## hexagonal CoGeMn (space group P$\bar{6}$2m, #189)
DFT (r2SCAN) results
elastic constant (C11): 295 GPa
elastic constant (C12): 127 GPa
elastic constant (C13): 81.2 GPa
elastic constant (C33): 170 GPa
elastic constant (C44): 83.8 GPa

## monoclinic NiO$_{8}$Te$_{3}$Zn (space group C2, #5)
r2SCAN+U results
elastic constant (C44): 23.9 GPa
elastic constant (C55): 42.5 GPa
elastic constant (C66): 20.6 GPa
elastic constant (C15): -1.3 GPa
elastic constant (C25): 3.1 GPa
elastic constant (C35): -2.4 GPa

## orthorhombic Te$_{3}$Y$_{4}$Zn (space group Cmmm, #65)
r2SCAN+rVV10 results
elastic constant (C44): 19.3 GPa
elastic constant (C55): 66.8 GPa
elastic constant (C66): 24.4 GPa

## Ti3Ni2Pd2Sb4 (space group Pm)
DFT (r2SCAN) results
elastic constant (C46): -4.0 GPa